First-principles data

- PtSb [#225]: DFT-r2SCAN cell volume V 166.5 Å³, number of atoms in the cell 8, volume per atom 20.82 Å³
- Ag₂P₂Se₇ [#12]: DFT-r2SCAN cell volume V 582.0 Å³, number of formula units Z 2
- ordered Hf₀.₂Ti₀.₈N [#87]: DFT-r2SCAN cell volume V 199.4 Å³, number of atoms in the cell 20, volume per atom 9.970 Å³
- CoAg₃ [#25]: EAM (force field) cell volume V 62.89 Å³, number of atoms in the cell 4
- Ba₆Te₃SeI₂ [#12]: r²SCAN+rVV10 cell volume V 989.0 Å³, number of formula units Z 2
- HgZn4Te4S [I-4]: DFT-PBEsol cell volume V 539.6 Å³, number of formula units Z 2
- Cs₂HfBrCl₄I [#107]: vdW-DF-cx cell volume V 610.4 Å³, number of formula units Z 2
- LaAsO₃ [#14]: DFT-r2SCAN cell volume V 303.2 Å³, number of atoms in the cell 20
- ordered Ta₀.₅Nb₀.₅P [#42]: DFT-PBEsol cell volume V (64 atoms) 995.4 Å³, volume per atom 15.55 Å³
- GaHfTaO6 [Cc]: DFT-PBE cell volume V 474.8 Å³, number of formula units Z 4
- Pt₈Ag [#162]: DFT-PBEsol cell volume V (Z = 1) 136.3 Å³
- strontium orthogermanate (Sr₂GeO₄) [#139]: rSCAN cell volume V 182.2 Å³, number of formula units Z 2, volume per atom 13.01 Å³
- HfZr₂Pd [#123]: DFT-r2SCAN cell volume V (Z = 1) 81.84 Å³, volume per atom 20.46 Å³
- Ti₃F₆Br₅Cl [#5]: r²SCAN+D3(BJ)-ATM cell volume V (30 atoms) 723.7 Å³, volume per atom 24.12 Å³
- Li2InAlTe4 [I-4]: r²SCAN+rVV10 cell volume V 498.2 Å³, number of formula units Z 2
- magnesium dichloride (MgCl₂) [#122]: DFT-r2SCAN (remark: doubtful: it relaxed to a cell whose proportions differ from the given one's by over 8%) cell volume V 346.2 Å³, number of atoms in the cell 12
- Li₈Pb₅ [#139]: DFT-r2SCAN cell volume V (26 atoms) 537.2 Å³
- KSbN2 [Fd-3m]: PET-OMAD-S (machine-learned potential) cell volume V 702.7 Å³, number of atoms in the cell 32
- LiFeVF₆ [#102]: PBE+U cell volume V (18 atoms) 214.4 Å³
- TbGa3 [P63/mmc]: DFT-r2SCAN cell volume V (8 atoms) 153.2 Å³, volume per atom 19.15 Å³
- RbLiHgSe₂ [#119]: rev-vdW-DF2 cell volume V (10 atoms) 268.3 Å³
- FeOsRhGe [#216]: DFT-r2SCAN cell volume V (Z = 4) 216.4 Å³
- zinc-blende ZnSe: DFT-PBEsol cell volume V (Z = 4) 179.2 Å³
- lanthanum diiodide (LaI₂) [#164]: r²SCAN+rVV10 cell volume V (3 atoms) 120.2 Å³, volume per atom 40.08 Å³